* Hg₄CaF₁₂ (space group I4/mmm): r²SCAN width of the hyperbolic region 0.26 eV, average imaginary part of the interband relative permittivity (800–2500 nm) 1.7
* In₅MgLa₆ (space group Cmmm): r²SCAN (remark: metallic, and in good metals electrons carry most of the heat) bulk modulus divided by modulus of rigidity 2.04, vl 3.55 km s⁻¹, vt 1.93 km s⁻¹, Debye velocity 2.15 km s⁻¹, Debye temperature TD 204 K, κL,min 0.42 W m-1 K-1
* CaPdPtGa2 (space group P4/nmm): r²SCAN unscreened plasma frequency 4.20 eV, root-mean-square Fermi velocity 4.72 ×10⁵ m/s, product of resistivity and mean free path 14.9 ×10⁻¹⁶ Ω m², lowest plasma frequency ωp 3.65 eV, max. plasma freq. 4.44 eV, ρ × λ (best axis) 12.6 ×10⁻¹⁶ Ω m²
* CdMg₂Se₂Te (space group Cmc2₁): LAK (remark: doubtful: it includes the strain energy of another functional's geometry) formation energy from the elements -1.10 eV/atom
* Ba4Mn4Sn3Ge (space group I4mm): MACE-MPA-0 (machine-learned potential) (remark: not the ground state) min. optical phonon freq. at Γ (imag. as negative) 51.83 cm-1
* Cu₃Pt (space group Pm3̄m), Mo incorporated on the Cu sublattice, 1 in 24: SevenNet-0 (machine-learned potential) energy of substitution 0.16 eV
* BaCaBO₃F (space group Cm): r²SCAN (remark: signs depend on the cell's orientation) piezoelectric modulus e31 0.06 C m⁻², piezoelectric modulus e32 0.02 C m⁻², piezoelectric modulus e33 0.63 C m⁻², piezoelectric modulus e35 -0.10 C m⁻²
* Zn₇Pt₄₈Ni₇Y₂(111) surface (space group Fm3̄m): r²SCAN (remark: on the YPt12Zn3 side of (111), O next to Y, H to Pt) H₂O dissociated-state energy with the fragments next to each other (r2SCAN meta-GGA) -1.14 eV